First-principles data

Cs2KGaF6 doped with trivalent chromium at an applied pressure of 4.5 GPa was studied in our DFT code and PySCF (periodic CASCI), where its ²E level equals 1.953 eV, its ⁴T2 absorption equals 1.938 eV and its emission energy equals 1.513 eV.